r²SCAN+SOC predicts that Pd6FeZr (P4/mmm) has a spin magnetization μ₀M of 0.43 T.
r²SCAN+SOC predicts that Pt2RhCo (P4/mmm) has a spin magnetization μ₀M of 0.66 T.
r²SCAN+SOC predicts that Ti4ZrSe8 (R-3m) has a spin magnetization μ₀M of 0.05 T.
r²SCAN+SOC gives IrMnS3 (R-3) a spin magnetization μ₀M of 0.54 T.
r²SCAN+SOC predicts that MoFe2Ni (P4/mmm) has a spin magnetization μ₀M of 0.53 T.
r²SCAN+SOC predicts that FeMgAc2O6 (C2/m) has a spin magnetization μ₀M of 0.37 T.
r²SCAN+SOC predicts that Zn2Ru (I4_1/amd) has a spin magnetization μ₀M of 0.27 T.
r²SCAN+SOC gives FeNi12Zn3 (P4/mmm) a spin magnetization μ₀M of 0.62 T.
r²SCAN+SOC predicts that CoMn5Ta6 (Immm) has a spin magnetization μ₀M of 0.11 T.
r²SCAN+SOC predicts that Al4Rh3Fe (P4/mmm) has a spin magnetization μ₀M of 0.06 T.
r²SCAN+SOC gives YCo2P2 (P4/nmm) a spin magnetization μ₀M of 0.12 T.
r²SCAN+SOC predicts that Ni9Cr2Sb (P4/mmm) has a spin magnetization μ₀M of 0.42 T.